DFT results

r2SCAN+rVV10 run on Pd (001) coating on anatase-structured TiO2 (101) finished: interface spacing = 1.75 Å
r2SCAN+rVV10 run on Ru (0001) coating on CaTiO3 (001) finished: interface spacing = 1.62 Å
r2SCAN+rVV10 run on Ir(111) on Sn-ended CaSnO3(010) (orthorhombic perovskite structure) finished: interface spacing = 2.02 Å
r2SCAN+rVV10 run on Ni (001) coating on quartz-structured GeO2 (0001) finished: interface spacing = 1.60 Å
r2SCAN+rVV10 run on CoAl (110) coating on MgSiN2 (100) finished: interface spacing = 1.73 Å
r2SCAN+rVV10 run on NiAl (110) coating on polar orthorhombic hafnia-structured HfO2 (210) finished: interface spacing = 1.86 Å
r2SCAN+rVV10 run on Mo (110) coating on LiF (001) finished: interface spacing = 2.67 Å
r2SCAN+rVV10 run on Ni (001) coating on AlN (11−20) finished: interface spacing = 1.81 Å
r2SCAN+rVV10 run on Cr (110) coating on LiF (001) finished: interface spacing = 2.49 Å
r2SCAN+rVV10 run on TaN (100)/monolayer GeSe contact (remark: the sheet didn't stay whole) finished: interface distance d = 2.719 Å, contact work function = 3.137 eV, vacuum-level shift ΔE_vac upon sheet adsorption = 1.141 eV
r2SCAN+rVV10 run on In(101) on CdF2(110) (fluorite structure) finished: interface spacing = 2.39 Å
r2SCAN+rVV10 run on Pd (001) coating on YVO4 (110) finished: interface spacing = 1.77 Å
r2SCAN+rVV10 run on In(101) on LaScO3(100) (orthorhombic perovskite structure) finished: interface spacing = 2.29 Å
r2SCAN+rVV10 run on W (110) coating on Mo-terminated MoB2 (0001) finished: interface spacing = 2.27 Å
r2SCAN+rVV10 run on Os (0001) coating on ZnF2 (110) finished: interface spacing = 2.06 Å
r2SCAN+rVV10 run on Ru (0001) coating on W2C (101) finished: interface spacing = 1.86 Å
r2SCAN+rVV10 run on RuAl(110) on Mo2N(001) (anti-anatase structure) finished: interface spacing = 2.33 Å
r2SCAN+rVV10 run on Rh (111) coating on Ti-terminated Ti5Si3 (10−11) finished: interface spacing = 1.35 Å
r2SCAN+rVV10 run on TiN(001) on TiO2(101) (anatase structure) finished: interface spacing = 1.97 Å
r2SCAN+rVV10 run on Ir(111) on ZnO(11−20) (wurtzite structure) finished: interface spacing = 2.13 Å
r2SCAN+rVV10 run on In(101) on TiO2-ended BaTiO3(001) (cubic perovskite structure) finished: interface spacing = 2.47 Å
r2SCAN+rVV10 run on Cu (001) coating on Pb-terminated PbTiO3 (100) finished: interface spacing = 2.34 Å
r2SCAN+rVV10 run on Rh (001) coating on Y2Si2O7 (110) finished: interface spacing = 2.10 Å
r2SCAN+rVV10 run on Ir (001) coating on Sr-terminated SrHfO3 (101) finished: interface spacing = 2.29 Å
r2SCAN+rVV10 run on Pd(001) on Sn-ended CaSnO3(010) (orthorhombic perovskite structure) finished: interface spacing = 1.97 Å
r2SCAN+rVV10 run on In (101) coating on RuO2 (110) finished: interface spacing = 1.33 Å
r2SCAN+rVV10 run on Pd (001) coating on BaO (001) finished: interface spacing = 2.48 Å
r2SCAN+rVV10 run on CuPd(110) on SiO2(0001) (quartz structure) finished: interface spacing = 2.88 Å
r2SCAN+rVV10 run on Cu (111) coating on NaCl (110) finished: interface spacing = 2.62 Å
r2SCAN+rVV10 run on In(101) on HfO2(110) (polar orthorhombic hafnia structure) finished: interface spacing = 2.45 Å
r2SCAN+rVV10 run on Ag (111) coating on Sn-terminated SrSnO3 (010) finished: interface spacing = 2.20 Å
r2SCAN+rVV10 run on TaN (100)/monolayer InSe contact (remark: the sheet didn't stay whole) finished: interface distance d = 2.596 Å, contact work function = 3.129 eV